{"compound": "antifluorite Rb2Te", "method": "LDA", "volume of the conventional unit cell [Å³]": 562.7, "number of formula units Z": 4}
{"compound": "monoclinic Cs6K4CuAgSb4", "space_group": "P2/m", "method": "r2SCAN", "conventional cell volume [Å³]": 658.2, "number of formula units Z": 1}
{"compound": "orthorhombic K3CuO2", "space_group": "Ibam", "method": "r2SCAN", "cell volume [Å³]": 474.4, "number of formula units Z": 4, "volume per atom [Å³]": 19.77}
{"compound": "Ta3WAs4", "space_group": "P-1", "method": "MACE-MPA-0 (machine-learned potential)", "conventional cell volume [Å³]": 274.5, "number of formula units Z": 2}
{"compound": "cubic Li6BeO4", "space_group": "Fd-3m", "method": "r2SCAN", "cell volume V (88 atoms) [Å³]": 702.2}
{"compound": "Mg2Cd4SeSTe4", "space_group": "C2", "method": "r2SCAN", "cell volume (24 atoms) [Å³]": 681.7}
{"compound": "tetragonal NiIrO4", "space_group": "I41md", "method": "r2SCAN", "unit cell volume [Å³]": 237.4, "number of atoms in the cell": 24}
{"compound": "orthorhombic Hf3SnO8", "space_group": "Immm", "method": "PET-OMat-S+D3(BJ) (machine-learned potential)", "volume of the unit cell (Z = 2) [Å³]": 300.7}
{"compound": "HgAl2SiAs4", "space_group": "I-42m", "method": "r2SCAN+rVV10", "unit cell volume [Å³]": 370.2, "number of atoms in the cell": 16}
{"compound": "KRh2P2", "space_group": "I4/mmm", "method": "r2SCAN", "volume of the conventional unit cell [Å³]": 199.8, "number of atoms in the cell": 10, "volume per atom [Å³]": 19.98}
{"compound": "tetragonal Y2ScZn", "space_group": "P4mm", "method": "PET-OMAD-S (machine-learned potential)", "unit cell volume (Z = 1) [Å³]": 98.32}
{"compound": "trigonal B2AsSb", "space_group": "P3m1", "method": "PBE", "unit cell volume [Å³]": 64.68, "number of atoms in the cell": 4}
{"compound": "trigonal Ti3PtZn2", "space_group": "P-3m1", "method": "PBEsol", "unit cell volume (Z = 1) [Å³]": 90.40, "volume per atom [Å³]": 15.07}
{"compound": "monoclinic SrAl", "space_group": "C2/m", "method": "PET-OMat-S (machine-learned potential)", "unit cell volume [Å³]": 295.6, "number of atoms in the cell": 8}
{"compound": "trigonal CoSn2Si2", "space_group": "P-3", "method": "r2SCAN", "unit cell volume [Å³]": 1641, "number of formula units Z": 16, "volume per atom [Å³]": 20.51}
{"compound": "HgZnSSe", "space_group": "P3m1", "method": "PET-OMAD-S (machine-learned potential)", "cell volume V [Å³]": 189.9, "number of formula units Z": 2}
{"compound": "Mn2AlGe2", "space_group": "P4/mmm", "method": "r2SCAN", "volume of the unit cell [Å³]": 77.15, "number of atoms in the cell": 5, "volume per atom [Å³]": 15.43}
{"compound": "La3Au3Sb4", "space_group": "I-43d", "method": "r2SCAN+rVV10", "unit cell volume (Z = 4) [Å³]": 1048}
{"compound": "cubic InTaO4", "space_group": "F-43m", "method": "rSCAN", "unit cell volume (Z = 4) [Å³]": 707.7, "volume per atom [Å³]": 29.49}
{"compound": "rhombohedral Cd3Zn4Te7", "space_group": "R3m", "method": "HSE06", "volume of the conventional unit cell (hexagonal axes) [Å³]": 1330, "number of formula units Z": 3}
{"compound": "orthorhombic Ba2ScP2", "space_group": "Ibam", "method": "r2SCAN+rVV10", "conventional cell volume (Z = 4) [Å³]": 601.2, "volume per atom [Å³]": 30.06}
{"compound": "cubic Pd2ZrIn", "space_group": "Fm-3m", "method": "BEEF-vdW", "volume of the unit cell (Z = 4) [Å³]": 296.0}
{"compound": "Tm4BS3", "space_group": "Cmmm", "method": "r2SCAN", "unit-cell volume (16 atoms) [Å³]": 315.7}
{"compound": "monoclinic Ca4Co4O9", "space_group": "P2/m", "method": "r2SCAN+U", "volume of the unit cell [Å³]": 217.1, "number of formula units Z": 1, "volume per atom [Å³]": 12.77}
{"compound": "monoclinic AgMg2InSe4", "space_group": "Cm", "method": "r2SCAN+rVV10", "unit cell volume [Å³]": 427.5, "number of formula units Z": 2}
{"compound": "orthorhombic Hf2W", "space_group": "Cmmm", "method": "PET-MAD-S 1.6 (machine-learned potential)", "conventional cell volume [Å³]": 236.2, "number of formula units Z": 4}
{"compound": "rhombohedral V2WTa2", "space_group": "R-3m", "method": "PBEsol", "volume of the conventional unit cell (hexagonal axes) [Å³]": 230.1, "number of formula units Z": 3}
{"compound": "triclinic Ni5Pt3O12", "space_group": "P1", "method": "r2SCAN", "conventional cell volume (20 atoms) [Å³]": 194.8}
{"compound": "Li", "space_group": "Cmcm", "method": "PET-OMat-S (machine-learned potential)", "unit cell volume [Å³]": 80.44, "number of atoms in the cell": 4}
{"compound": "In2CS", "space_group": "R3m", "method": "PBE", "unit cell volume (hexagonal axes, Z = 3) [Å³]": 256.8, "volume per atom [Å³]": 21.40}
{"compound": "orthorhombic Co3PtAl4", "space_group": "Pmmm", "method": "r2SCAN", "cell volume V [Å³]": 96.96, "number of atoms in the cell": 8}
{"compound": "orthorhombic SrMgHfO4", "space_group": "Pmc21", "method": "r2SCAN", "unit cell volume (Z = 4) [Å³]": 345.8}